formula & case & method & remark & result \\
\hline
amorphous O$_{66.67}$Sn$_{33.33}$ & carbon on the oxygen site & HSE06 & this method missed its lab check; a learned potential made the glass; only 3 of 6 sites gave a value & SD of vertical charge transition level from E$_{VBM}$ across defect sites (q: 0 → +1) 0.27 eV \\
amorphous O$_{66.67}$Hf$_{33.33}$ & platinum on the hafnium site & HSE06 & this method missed its lab check; a learned potential made the glass; only 3 of 6 sites gave a value & SD of vertical charge transition level from E$_{VBM}$ across defect sites (q: -2 → -3) 0.41 eV \\